Compound; Symmetry; Functional; Result; experiment
Ba2RhIn2; No. 12; DFT (r2SCAN); "energy above hull 29 meV/atom; cohesive energy 3.37 eV/atom; states at Fermi level 0.63 per eV per atom; unenhanced Sommerfeld coefficient 7.40 mJ/(mol K²); density 6.23 g/cm³"; -
La3GaO; No. 221; r2SCAN+rVV10; "energy above hull 1 meV/atom; cohesive energy 5.27 eV/atom; states at Fermi level 0.54 per eV per atom; unenhanced Sommerfeld coefficient 6.30 mJ/(mol K²); density 6.73 g/cm³"; -
EuCdP2O7; P-1; DFT (r2SCAN); "energy above hull 1 meV/atom; cohesive energy 5.27 eV/atom; states at Fermi level 0.19 per eV per atom; unenhanced Sommerfeld coefficient 5.0 mJ/(mol K²); density 5.15 g/cm³"; -
CaCuZn; No. 51; DFT (r2SCAN); "energy above hull 45 meV/atom; cohesive energy 2.66 eV/atom; states at Fermi level 0.50 per eV per atom; unenhanced Sommerfeld coefficient 3.51 mJ/(mol K²); density 4.55 g/cm³"; -
CaAu2Zn5; Immm; DFT (r2SCAN); "energy above hull 56 meV/atom; cohesive energy 2.37 eV/atom; states at Fermi level 0.36 per eV per atom; unenhanced Sommerfeld coefficient 6.80 mJ/(mol K²); density 8.75 g/cm³; formation energy with spin-orbit coupling -0.348 eV/atom"; -
Ce2YRu2; C2/c; DFT (r2SCAN); "energy above hull 12 meV/atom; cohesive energy 5.36 eV/atom; states at Fermi level 1.07 per eV per atom; unenhanced Sommerfeld coefficient 12.60 mJ/(mol K²); density 8.39 g/cm³"; -
Mn3RhPt4; No. 65; DFT (r2SCAN); "energy above hull 22 meV/atom; cohesive energy 5.32 eV/atom; states at Fermi level 0.59 per eV per atom; unenhanced Sommerfeld coefficient 11.12 mJ/(mol K²); density 14.88 g/cm³; formation energy with spin-orbit coupling -0.568 eV/atom"; -
Sr8Bi5As; No. 82; r2SCAN+rVV10; "energy above hull 35 meV/atom; cohesive energy 3.37 eV/atom; states at Fermi level 0.75 per eV per atom; unenhanced Sommerfeld coefficient 24.9 mJ/(mol K²); density 6.06 g/cm³; formation energy with spin-orbit coupling -1.144 eV/atom"; -
Zr2S3; No. 163; DFT (r2SCAN); "energy above hull 46 meV/atom; cohesive energy 5.87 eV/atom; states at Fermi level 0.41 per eV per atom; unenhanced Sommerfeld coefficient 4.80 mJ/(mol K²); density 4.39 g/cm³"; Zr2S3 (phase not stated): density = 4.29 g/cm³
Zr8Co3Pd; No. 21; DFT (r2SCAN); "energy above hull 53 meV/atom; cohesive energy 5.55 eV/atom; states at Fermi level 1.00 per eV per atom; unenhanced Sommerfeld coefficient 28.3 mJ/(mol K²); density 7.39 g/cm³"; -
Cu2CrS4; No. 74; DFT (r2SCAN); "energy above hull 83 meV/atom; cohesive energy 3.79 eV/atom; states at Fermi level 0.53 per eV per atom; unenhanced Sommerfeld coefficient 8.75 mJ/(mol K²); density 4.36 g/cm³"; -
La2YMg; P4/mmm; DFT (r2SCAN); "energy above hull 35 meV/atom; cohesive energy 3.46 eV/atom; states at Fermi level 1.01 per eV per atom; unenhanced Sommerfeld coefficient 9.52 mJ/(mol K²); density 4.76 g/cm³"; -
V6WAl; No. 200; DFT (r2SCAN); "energy above hull 75 meV/atom; cohesive energy 5.04 eV/atom; states at Fermi level 0.91 per eV per atom; unenhanced Sommerfeld coefficient 17.28 mJ/(mol K²); density 7.73 g/cm³; formation energy with spin-orbit coupling -0.087 eV/atom"; -
PuTe2; No. 129; r2SCAN+rVV10; "energy above hull 0.0 meV/atom; cohesive energy 4.14 eV/atom; states at Fermi level 0.96 per eV per atom; unenhanced Sommerfeld coefficient 6.81 mJ/(mol K²); density 9.29 g/cm³; formation energy with spin-orbit coupling -1.195 eV/atom"; -
Sr2Rh; No. 62; DFT (r2SCAN); "energy above hull 64 meV/atom; cohesive energy 3.15 eV/atom; states at Fermi level 0.59 per eV per atom; unenhanced Sommerfeld coefficient 4.20 mJ/(mol K²); density 5.12 g/cm³"; -
Cu2ZnSi; R3m; DFT (r2SCAN); "energy above hull 118 meV/atom; cohesive energy 3.45 eV/atom; states at Fermi level 0.23 per eV per atom; unenhanced Sommerfeld coefficient 2.16 mJ/(mol K²); density 7.35 g/cm³"; -
ScZrNi; No. 8; DFT (r2SCAN); "energy above hull 70 meV/atom; cohesive energy 5.08 eV/atom; states at Fermi level 0.78 per eV per atom; unenhanced Sommerfeld coefficient 5.49 mJ/(mol K²); density 5.67 g/cm³"; -
CaIr2GaAs; No. 129; DFT (r2SCAN); "energy above hull 10 meV/atom; cohesive energy 5.12 eV/atom; states at Fermi level 0.36 per eV per atom; unenhanced Sommerfeld coefficient 4.20 mJ/(mol K²); density 10.64 g/cm³; formation energy with spin-orbit coupling -0.689 eV/atom"; -
V5Mo3; No. 65; DFT (r2SCAN); "energy above hull 24 meV/atom; cohesive energy 5.12 eV/atom; states at Fermi level 1.05 per eV per atom; unenhanced Sommerfeld coefficient 19.68 mJ/(mol K²); density 7.99 g/cm³"; -
Pd4Au3Ga; No. 139; DFT (r2SCAN); "energy above hull 15 meV/atom; cohesive energy 3.98 eV/atom; states at Fermi level 0.16 per eV per atom; unenhanced Sommerfeld coefficient 3.04 mJ/(mol K²); density 14.3 g/cm³; formation energy with spin-orbit coupling -0.298 eV/atom"; -
La6RhSn2; P-62m; DFT (r2SCAN); "energy above hull 47 meV/atom; cohesive energy 4.63 eV/atom; states at Fermi level 0.96 per eV per atom; unenhanced Sommerfeld coefficient 20.43 mJ/(mol K²); density 6.81 g/cm³; formation energy with spin-orbit coupling -0.677 eV/atom"; -
BaMgPdZn2; Imm2; DFT (r2SCAN); "energy above hull 73 meV/atom; cohesive energy 2.51 eV/atom; states at Fermi level 0.47 per eV per atom; unenhanced Sommerfeld coefficient 5.50 mJ/(mol K²); density 5.82 g/cm³"; -
FeNi2Zn; Cmmm; DFT (r2SCAN); "energy above hull 53 meV/atom; cohesive energy 3.99 eV/atom; states at Fermi level 0.46 per eV per atom; unenhanced Sommerfeld coefficient 4.36 mJ/(mol K²); density 8.59 g/cm³"; -
YNi6Si6; No. 117; DFT (r2SCAN); "energy above hull 0.0 meV/atom; cohesive energy 5.28 eV/atom; states at Fermi level 0.27 per eV per atom; unenhanced Sommerfeld coefficient 8.2 mJ/(mol K²); density 6.20 g/cm³"; -